[r2SCAN with HSE06 band edges] Ba₃Si₂B₆O₁₆ (P-1, No. 2), substitutional Al on the Si site, in the growth that favours it most (remark: further charges may be stable): defect formation enthalpy with the Fermi energy at midgap = -1.00 eV
[r2SCAN with HSE06 band edges] cubic SrTiO3 (Pm-3m), F on O's site, in the growth that favours it most (remark: further charges may be stable; The perfect crystal gains by a distortion that a defect or a carrier set off in another calculation, so it is probably unstable at 0 K, and these numbers are for the undistorted form): defect formation enthalpy with the Fermi energy at midgap = -1.55 eV
[r2SCAN with HSE06 band edges] c-Zr₃N₄ (I-43d, No. 220), Zr interstitial, in equilibrium with the phases into which the crystal would decompose (remark: further charges may be stable): defect formation enthalpy with the Fermi energy at midgap = 13.17 eV
[r2SCAN with HSE06 band edges] TiO₂-B, Ti interstitial, in the growth that favours it most (remark: further charges may be stable): defect formation enthalpy with the Fermi energy at midgap = -3.70 eV
[r2SCAN with HSE06 band edges] CuGaOS (P21/c), N on O's site, in the growth that favours it most: defect formation enthalpy with the Fermi energy at midgap = 1.72 eV
[r2SCAN with HSE06 band edges] ordered PbZr₀.₅Ti₀.₅O₃ (P4mm, No. 99), Zr antisite on the Ti site, in the growth that favours it most (remark: further charges may be stable): defect formation enthalpy with the Fermi energy at midgap = 0.30 eV
[r2SCAN+rVV10 with HSE06 band edges] La₄Bi₂S₉ (Pnma, No. 62), substitutional Sn on the Bi site, site 4c at 0.43 0.25 0.44, in the growth that favours it most: defect formation enthalpy with the Fermi energy at midgap = 0.82 eV
[r2SCAN with HSE06 band edges] post-aragonite BaCO₃, substitutional K on the Ba site, in the growth that favours it most (remark: further charges may be stable): defect formation enthalpy with the Fermi energy at midgap = -1.22 eV
[r2SCAN with HSE06 band edges] K-phase YSiO2N (C2/c), Mg on Y's site, site 4e at 0 0.01 0.25, in the growth that favours it most (remark: further charges may be stable; By its imaginary polar vibration the perfect crystal would distort at 0 K, and these numbers are for the undistorted form): defect formation enthalpy with the Fermi energy at midgap = 1.47 eV
[r2SCAN with HSE06 band edges] Sr₂ScGaS₅ (Cmc2₁, No. 36), Ga antisite on the Sc site, in the growth that favours it most: defect formation enthalpy with the Fermi energy at midgap = 0.86 eV
[r2SCAN+rVV10 with HSE06 band edges] GeP2 (Pbam), Si on P's site, site 4h at 0.11 0.61 0.5, in the growth that favours it most: defect formation enthalpy with the Fermi energy at midgap = 1.32 eV
[r2SCAN with HSE06 band edges] CaIn₂S₄ (Cccm, No. 66), Ca vacancy, in the growth that favours it most: defect formation enthalpy with the Fermi energy at midgap = 1.04 eV
[r2SCAN with HSE06 band edges] CuAu-ordered Ga₀.₅Al₀.₅N, substitutional vanadium on the Ga site, in the growth that favours it most: defect formation enthalpy with the Fermi energy at midgap = 1.33 eV
[r2SCAN with HSE06 band edges] Tm6UO12 (R-3), O vacancy, site 18f at 0.03 0.22 0.4, in the growth that favours it most (remark: further charges may be stable): defect formation enthalpy with the Fermi energy at midgap = -0.22 eV
[r2SCAN+rVV10 with HSE06 band edges] AgCd2InSe4 (I-42m), Li on Cd's site, in the growth that favours it most: defect formation enthalpy with the Fermi energy at midgap = 0.45 eV
[r2SCAN+rVV10 with HSE06 band edges] Mg₂CdSeS₂ (Cmc2₁, No. 36), S vacancy, in the growth that favours it most (remark: further charges may be stable): defect formation enthalpy with the Fermi energy at midgap = 2.06 eV